{"formula": "monoclinic Hf4Zr4C4N", "sg": "C2/m, #12", "xc": "PET-MAD-S 1.6 (machine-learned potential)", "unit cell volume [Å³]": 401.4, "number of atoms in the cell": 26}
{"formula": "tetragonal WSiAs", "sg": "P4/nmm, #129", "xc": "r2SCAN meta-GGA", "unit cell volume [Å³]": 92.59, "number of formula units Z": 2}
{"formula": "Lu3In2As5", "sg": "C2/m", "xc": "SevenNet-l3i5 (machine-learned potential)", "unit cell volume (20 atoms) [Å³]": 471.3, "volume per atom [Å³]": 23.56}
{"formula": "PbTe", "sg": "P63/mmc", "xc": "DFT-LDA", "unit cell volume [Å³]": 159.5, "number of atoms in the cell": 4}